{"compound": "cubic UCu4Au", "space_group": "F-43m, no. 216", "method": "DFT-r2SCAN", "interband ε_2 at 3 eV": 16, "interband ε_2 at 5 eV": 10}
{"compound": "PtAg2Au4", "space_group": "C2/m", "method": "DFT-r2SCAN", "interband ε_2 at 0.5 eV": 66, "interband ε_2 at 0.75 eV": 46, "interband ε_2 at 1 eV": 27, "interband ε_2 at 1.25 eV": 20, "interband ε_2 at 1.5 eV": 18, "interband ε_2 at 2 eV": 13}